Computed values

r²SCAN gives indium metaphosphate [Cc, no. 9] a shear modulus of 35.6 GPa, a modulus of elasticity in tension of 86.3 GPa, a transverse contraction ratio of 0.21, a density of 3.37 g/cm^3, an inverse volume compressibility of 47.2 GPa and an AU of 0.46. When it is measured, the density is 3.44 g/cm³ (monoclinic, calculated from lattice parameters).

r²SCAN gives Zr4N [Cmce, no. 64] a r2SCAN electron-phonon resistivity at 300 K in the lowest-resistivity direction, including any SOC correction of 47.93 uOhm cm.

r2SCAN+rVV10 gives Y4SnTe4 [C2/m, no. 12] a first moment of the normalized yttrium partial phonon density of states of 130 cm⁻¹, a first moment of the normalized tin partial phonon density of states of 125 cm⁻¹ and a first moment of the normalized tellurium partial phonon density of states of 100 cm⁻¹.

r2SCAN with HSE06 band edges gives a Ga vacancy defect in Ca3Ga2N4 [C2/c, no. 15] (remark: further charges may be stable) a number of unpaired electrons in the -2 charge state of 1 and a number of unpaired electrons in the -3 charge state of 0.00.

r²SCAN predicts that Zr2TiNi [P4mm, no. 99] has an unscreened Drude plasma frequency ħω_p of 3.45 eV, a minimum principal-axis bare plasma energy ħω_p,min of 2.99 eV, a lowest plasmon energy of 16.39 eV, a plasmonic quality factor −ε1/ε2 at 633 nm of 0.43, a solar absorptance αs (opaque) of 35 % and a T_lum (film thickness 10 nm) of 22 %.

r2SCAN, of the electrons alone, at long wavelengths predicts that KAsO3 [P-1] has a refractive index anisotropy (Δn) of 0.046 and an index of refraction (n) of 1.553.

rVV10 gives Sc3CrO6 [R-3] a net magnetic moment μ of 0.3 μB/atom.

r²SCAN gives YNiBC (100) [P4/nmm, no. 129] (top layer YNiBC, then YNiBC) an electron work function of 3.6 eV.